According to r2SCAN, Sr2TiPt4Sn3 (space group P-4m2, No. 115) has a Sr-site V_zz of 1.79 ×10²¹ V/m², a Sr quadrupolar asymmetry parameter η_Q of 0.58, a magnitude of the Sr quadrupole coupling constant of 13.2 MHz, a highest-frequency Sr NQR line of 2.14 MHz, a Ti-site V_zz of 1.19 ×10²¹ V/m² and a Ti quadrupolar asymmetry parameter η_Q of 0.00.
At the r2SCAN+rVV10 level, Li2CdSnBr6 (space group R3, No. 146) shows a Cd-site V_zz of 0.89 ×10²¹ V/m², a Cd quadrupolar asymmetry parameter η_Q of 0.00, a Sn-site V_zz of 1.39 ×10²¹ V/m² and a Sn quadrupolar asymmetry parameter η_Q of 0.00.